Calculated properties

| compound | space group | system | method | remark | result |
|---|---|---|---|---|---|
| PdPt₃Au | C2/m | - | r2SCAN | - | Drude plasma frequency 5.03 eV; v_F,rms 3.78 ×10⁵ m/s; interconnect figure of merit ρλ 8.41 ×10⁻¹⁶ Ω m²; lowest plasma frequency ω_p 3.44 eV; largest principal value of ω_p 6.13 eV; ρ × λ (best axis) 5.99 ×10⁻¹⁶ Ω m² |
| P63/mmc MnAs(10-11) on P63/mmc BN(0001), fit 2 | - | - | r²SCAN+rVV10 | this method failed a lab check: work of separation | ideal work of separation 0.424 J/m² |
| Cu₂GaAlTe₄ | I-4 | temperature: 300 | Boltzmann equation in r²SCAN | - | orientation-averaged phonon thermal conductivity at room temperature from r²SCAN Boltzmann transport calculations 10.98 W m-1 K-1; worst-direction phonon thermal conductivity k_ph at room temperature (Boltzmann transport, r2SCAN) 10.85 W m-1 K-1; ratio of maximum to minimum directional lattice thermal conductivity at room temperature from the Boltzmann transport equation with the r2SCAN functional 1.02; mean ratio of phonon line width to phonon frequency at room temperature (DFT-BTE, r2SCAN) 1.04 %; ratio of coherence conductivity κ_c to total lattice thermal conductivity κ_L at room temperature (BTE with the r2SCAN functional) 0.63 % |
| BaGe₄O₉ | P321 | fluorine-on-oxygen substitution, 6g site at (0.11, 0.79, 0.69), under growth conditions most favorable to the defect | r²SCAN with HSE06 band edges | The perfect crystal gains by a distortion that a defect or a carrier set off in another calculation, so it is probably unstable at 0 K, and these numbers are for the undistorted form | defect formation energy of the +1 charge state for E_F at the valence band edge -2.21 eV; defect formation energy of the -1 charge state for E_F at the valence band edge 5.54 eV |
| Ca4Ga2N | I41/amd | - | r2SCAN | - | g(E_F) 0.29 per eV per atom |
| La₄MgMo₂O₁₂ | P-1 | - | r²SCAN+U | - | Néel transition temperature 6.9 K; mean-field estimate of the ordering temperature 12 K; Weiss temperature -5.8 K; magnon bandwidth W 7.7 meV; maximum spin-wave velocity 1.6 km s⁻¹; slowest magnon speed 0.69 km s⁻¹ |
| KNaNdTaO₅ | P4/nmm | hydrogen in an interstitial position | r²SCAN with HSE06 band edges | further charges may be stable; 4f levels left out | (1+/1−) defect level above the top of the valence band 3.17 eV; (1+/1−) defect level below the bottom of the conduction band 1.80 eV |
| Zr₂SnC MAX phase | - | - | r2SCAN | - | rms vibrational amplitude of zirconium along a single axis at T = 298 K 0.058 angstrom; rms vibrational amplitude of tin along a single axis at T = 298 K 0.085 angstrom; rms vibrational amplitude of carbon along a single axis at T = 298 K 0.067 angstrom |
| HfFeIrAl | F-43m | temperature: 300 K | r2SCAN | - | frequency below which phonons contribute 50% of κ_L in 100 nm grains 95 cm^-1; frequency below which phonons contribute 90% of κ_L in 100 nm grains 174 cm^-1 |
| BaLa₃Cr₃TiO₁₂ | Pmmm | - | r²SCAN+U shifted to the HSE06 gap | - | direct absorption edge (α = 1 μm⁻¹) 3.40 eV; calculated absorption onset energy minus bandgap 0.04 eV; direct absorption edge (α = 10 μm⁻¹) 3.95 eV; α_dir(589 nm) 0.00 per μm; ideal solar cell efficiency η (thickness L = 0.5 μm, direct absorption) 1.6 % |
| PNO | I212121 | Sb substituting for P, 1 in 12 | vdW-DF-C09 | doubtful: it includes the strain energy of another functional's geometry | ΔE_sub 4.1 eV |
| HfTiCu₂Ge₄ | P4mm | - | r2SCAN | - | bulk modulus 129 GPa |
| wurtzite AlN | - | diffusion of interstitial carbon, charge state -2 | RPA+ on HSE06's orbitals | In r2SCAN a form with the displaced host atom further from the guest, or the host further rearranged, lies up to 0.1 eV below the lowest compact form; this method missed its lab check | migration energy E_m for 3D transport 1.71 eV |
| YTa₃C₄ | Cmmm | - | r2SCAN | - | bulk modulus 278 GPa |
| CaPtAu | Imma | - | r2SCAN | - | Drude plasma frequency 3.85 eV; v_F,rms 6.35 ×10⁵ m/s; interconnect figure of merit ρλ 22.0 ×10⁻¹⁶ Ω m²; lowest plasma frequency ω_p 3.53 eV; largest principal value of ω_p 4.10 eV; ρ × λ (best axis) 20.7 ×10⁻¹⁶ Ω m² |
| monolayer TiS3 on Ti3C2Cl2 | - | - | r²SCAN+rVV10 | - | unrelaxed work of adhesion 0.284 J/m²; interlayer distance 3.33 angstrom; work function Φ of the contact 4.53 eV; ΔE_vac on adding the sheet 0.522 eV |